DFT results

At the PBEsol+DMFT level, a (100)-oriented tetragonal VWRu surface (space group P4/nmm, no. 129) (4.5 Å slab) shows an electronic specific heat coefficient of 9.537 mJ/(mol K²).
According to PBEsol+DMFT, VSe2 (space group R3m) has an electronic specific heat coefficient of 14.430 mJ/(mol K²).
According to PBEsol+DMFT, Cr4Cu2CN (space group Pmm2) has an electronic specific heat coefficient of 23.008 mJ/(mol K²).
According to PBEsol+DMFT, Sc3PtNi2 (space group P4/mmm) has an electronic specific heat coefficient of 9.960 mJ/(mol K²).
At the PBEsol+DMFT level, Cr3Fe (space group Cmcm) shows an electronic specific heat coefficient of 29.888 mJ/(mol K²).
According to PBEsol+DMFT, cubic IrCo2 (space group Fd-3m, no. 227) has an electronic specific heat coefficient of 20.160 mJ/(mol K²).
At the PBEsol+DMFT level, tetragonal Sc2RuZn2 (space group I4/mmm, no. 139) shows an electronic specific heat coefficient of 3.630 mJ/(mol K²).
At the PBEsol+DMFT level, orthorhombic CoNiInSb (space group Pmma, no. 51) ((100)-plane biaxial strain: +3%, cell clamped out of plane) shows an electronic specific heat coefficient of 27.912 mJ/(mol K²).
At the PBEsol+DMFT level, ScTi (space group Pmma) shows an electronic specific heat coefficient of 7.464 mJ/(mol K²).
According to PBEsol+DMFT, NiGaSe2 (space group Amm2) has an electronic specific heat coefficient of 32.612 mJ/(mol K²).
According to PBEsol+DMFT, 1T-Nb2CS2 (at 1.5 GPa) has an electronic specific heat coefficient of 3.205 mJ/(mol K²).
According to PBEsol+DMFT, cubic ScRhCoIn (space group F-43m, no. 216) has an electronic specific heat coefficient of 2.260 mJ/(mol K²).